BeGeN2 in Pna2_1, temperature: 300, mass of: Be, mass: 72.6 / Boltzmann equation in r2SCAN, with Be's mass set to 72.6 / wave-like tunneling fraction of the lattice thermal conductivity at 300 K from the Boltzmann transport equation in r2SCAN with the mass of one element altered 0.37 % / r2SCAN BTE 4ph share of heat-carrying phonon scattering at T = 300 K with mass substitution on one element 2.3 % / phonon MFP at 50% κL accumulation at 300 K from the r2SCAN BTE with the atomic mass of one element modified 200.7 nm / r2SCAN phonon thermal conductivity in the a direction at 300 K from Boltzmann transport theory with one element's mass artificially altered 53.36 W m-1 K-1 / κL along b at 300 K (r2SCAN, phonon BTE, modified mass for one element) 56.21 W m-1 K-1 / κph ∥ c (300 K, phonon BTE, DFT-r2SCAN, modified mass for one element) 56.28 W m-1 K-1
ordered Mg0.5Hg0.25Cd0.25Se in I-42m, temperature: 300, grain: 20, mass of: Hg, mass: 112.4 / Boltzmann equation in r2SCAN+rVV10, with Hg's mass set to 112.4 / wave-like tunneling fraction of the lattice thermal conductivity at 300 K from the Boltzmann transport equation in r2SCAN with the mass of one element altered 4.60 % / r2SCAN BTE 4ph share of heat-carrying phonon scattering at T = 300 K with mass substitution on one element 29.4 % / phonon MFP at 50% κL accumulation at 300 K from the r2SCAN BTE with the atomic mass of one element modified 24.9 nm / r2SCAN phonon thermal conductivity in the a direction at 300 K from Boltzmann transport theory with one element's mass artificially altered 2.82 W m-1 K-1 / κL along b at 300 K (r2SCAN, phonon BTE, modified mass for one element) 2.82 W m-1 K-1 / κph ∥ c (300 K, phonon BTE, DFT-r2SCAN, modified mass for one element) 1.88 W m-1 K-1